Mg2Pd2Sn (space group Immm) by r²SCAN → permittivity at 633 nm (ε1) -3.6, permittivity at 633 nm (ε2) 9.7
LaAu$_{10}$Al$_2$ (space group #69) by r²SCAN → permittivity at 633 nm (ε1) -15, permittivity at 633 nm (ε2) 18
LaCu3Ga2 (space group P63/mmc) by r²SCAN → permittivity at 633 nm (ε1) -4.0, permittivity at 633 nm (ε2) 18
Pd$_2$NiSi (space group #63) by r²SCAN → permittivity at 633 nm (ε1) -4.6, permittivity at 633 nm (ε2) 17
SrAu$_{11}$Ga (space group #12) by r²SCAN → permittivity at 633 nm (ε1) -13, permittivity at 633 nm (ε2) 12
Y$_2$Pd (space group #139) by r²SCAN → permittivity at 633 nm (ε1) -4.6, permittivity at 633 nm (ε2) 15
BaCa$_2$Ag$_2$ (space group #36) by r²SCAN → permittivity at 633 nm (ε1) -9.0, permittivity at 633 nm (ε2) 5.3
Hf$_5$Ru$_6$Sn (space group #71) by r²SCAN → permittivity at 633 nm (ε1) 12, permittivity at 633 nm (ε2) 20
LuCu$_2$ (space group #74) by r²SCAN → permittivity at 633 nm (ε1) -16, permittivity at 633 nm (ε2) 14
HfFeCoB$_2$ (space group #119) by r²SCAN → permittivity at 633 nm (ε1) -0.61, permittivity at 633 nm (ε2) 20
VFeRuSi (space group #216) by r²SCAN → permittivity at 633 nm (ε1) 12, permittivity at 633 nm (ε2) 28
PdCu$_3$N (space group #221) by r²SCAN → permittivity at 633 nm (ε1) 19, permittivity at 633 nm (ε2) 15
Nb$_2$Ni$_9$Zn (space group #123) by r²SCAN → permittivity at 633 nm (ε1) 1.7, permittivity at 633 nm (ε2) 41
CaRu2Ga3 (space group Cmcm) by r²SCAN → permittivity at 633 nm (ε1) -5.9, permittivity at 633 nm (ε2) 11
Heusler LuAu$_2$In by r²SCAN → permittivity at 633 nm (ε1) -21, permittivity at 633 nm (ε2) 11
La$_4$Pd$_3$Bi$_8$ (space group #115) by r2SCAN+rVV10 → permittivity at 633 nm (ε1) 0.32, permittivity at 633 nm (ε2) 9.7
La$_2$NiBi$_4$ (space group #115) by r2SCAN+rVV10 → permittivity at 633 nm (ε1) 1.5, permittivity at 633 nm (ε2) 7.8
orthorhombic Ni$_2$Si by r²SCAN → permittivity at 633 nm (ε1) -1.1, permittivity at 633 nm (ε2) 18
MgNiAs (space group Pnma) by r²SCAN → permittivity at 633 nm (ε1) 8.3, permittivity at 633 nm (ε2) 9.5
Ba$_2$GeSi (space group #38) by r²SCAN → permittivity at 633 nm (ε1) 13, permittivity at 633 nm (ε2) 9.3
Na$_3$Pt$_9$B$_5$ (space group #63) by r²SCAN → permittivity at 633 nm (ε1) -0.69, permittivity at 633 nm (ε2) 19
La2GeSb (space group Cmcm) by r2SCAN+rVV10 → permittivity at 633 nm (ε1) 8.0, permittivity at 633 nm (ε2) 13
CaCu$_{10}$In (space group #47) by r²SCAN → permittivity at 633 nm (ε1) -13, permittivity at 633 nm (ε2) 12
Y6Cu5Ag (space group Cmmm) by r²SCAN → permittivity at 633 nm (ε1) -3.2, permittivity at 633 nm (ε2) 5.7